Computed values

- MgAgAs-type HoPdSb: r²SCANh (remark: 4f levels left out) theoretical least direct gap 1.44 eV, theoretical band gap with spin-orbit coupling 0.53 eV
- Na (100) (Im-3m) on a TiTc (110) (Pm-3m) substrate, fit 2: r²SCAN+rVV10 work of separation 1.26 J/m², shortest distance across 2.90 Å, contact potential -1.97 eV
- BaAu₆In₄ intermetallic [P-6]: r2SCAN electrons per atom (filled shells, In 5p) 2.3, band centre from the Fermi level (filled shells, In 5p) -3.49 eV
- ZrRh5Zn2 [I4/mmm]: r2SCAN mean Bader charge (Zr) 1.77 e, mean Bader charge (Rh) -0.52 e, mean Bader charge (Zn) 0.41 e
- HfMn2 [R-3m]: r2SCAN net moment 0.71 μB/atom
- cadmium phosphide (CdP₂) [Pna2₁]: evGW0@r²SCAN theoretical band gap 2.20 eV; vs measured: CdP2 (phase not stated): band gap 2.02 eV
- C17H12Cl2N2O2Pb [P-1]: r²SCAN+rVV10 nearest neighbours (Pb–O) 2.47 Å
- europium nickel germanide (EuNi₂Ge₂) [I4/mmm]: r2SCAN unscreened plasma energy of free electrons 4.02 eV, least unscreened plasma energy over polarisations 3.55 eV, plasmonic quality −ε1/ε2 at 633 nm 0.16, sunlight absorbed by an opaque piece 43 %, daylight through a 10 nm film 45 %, mean interband ε2 from 800 to 2500 nm 30